Se (C2221, #20), negative charge carriers (e⁻)
functional: HSE06 + spin-orbit coupling
Seebeck coefficient at 600 K and a carrier concentration of 1e+18 cm⁻³: -695 μV/K
Seebeck coefficient at 600 K and a carrier concentration of 1e+19 cm⁻³: -497 μV/K
Seebeck coefficient at 600 K and a carrier concentration of 1e+20 cm⁻³: -307 μV/K
Seebeck coefficient at 600 K and a carrier concentration of 1e+21 cm⁻³: -146 μV/K

WMo (Cmme, #67)
functional: r2SCAN
density of states at the Fermi level with spin-orbit coupling: 0.44 per eV per atom

KLiSbCl6 (P-31c)
functional: r²SCAN+rVV10
magnitude of the spin contribution to the antimony magnetic moment in the presence of SOC: 0.19 Bohr magnetons
total spin moment M_spin with spin–orbit coupling (SOC): 1.00 μB per formula unit

Mn2C (Pbcn, #60)
functional: r2SCAN
intraband plasma frequency: 3.61 eV
square root of the mean-square Fermi velocity: 3.21 ×10⁵ m/s
ρ·λ: 13.4 ×10⁻¹⁶ Ω m²
ω_p,min: 3.08 eV
maximum plasma frequency: 4.12 eV
ρλ product along the best axis: 10.5 ×10⁻¹⁶ Ω m²

CuPd2Se4 (Fd-3m)
functional: r2SCAN
elastic tensor component C11: 110 GPa
elastic tensor component C12: 74.3 GPa
elastic tensor component C44: 30.1 GPa

Nb3Zn3N (Fd-3m, #227)
functional: r2SCAN
L* (CIELAB colour): 77
a* value: -1
CIELAB b* (+ yellow, − blue): 4
metric chroma C*_ab: 4

RbK2LaI6 (R3)
functional: r²SCAN+rVV10
cell volume per atom: 49.3 Å^3/atom

AgCuCdSiS4 (I-4, #82), negative charge carriers (e⁻)
functional: HSE06 + spin-orbit coupling
max. power factor/τ (T = 300 K): 1.9 ×10¹⁰ W/(m K² s)
max. power factor/τ (T = 600 K): 5.3 ×10¹⁰ W/(m K² s)
max. power factor/τ (T = 900 K): 9.4 ×10¹⁰ W/(m K² s)

Ag3Zn7Al (P3m1)
functional: r2SCAN
density of states at the Fermi energy: 0.26 per eV per atom

MnSbTe3 (Pnma, #62)
functional: r²SCAN+rVV10
density of states at the Fermi level with spin-orbit coupling: 0.26 per eV per atom

Zr2Pd2AlSb (I-42d, #122)
functional: r²SCAN shifted to the HSE06 gap
static index of refraction (electronic only): 4.33
ε_∞: 18.8
n at 589 nm: 5.15
double refraction at long wavelengths: 0.028
birefringence Δn at 589 nm: 0.468
direct optical absorption onset E_onset at 1 μm⁻¹: 0.89 eV

InAu3Sn3 (R-3, #148), (0001) face, 11.9 Å thick
functional: HSE06
work function: 4.35 eV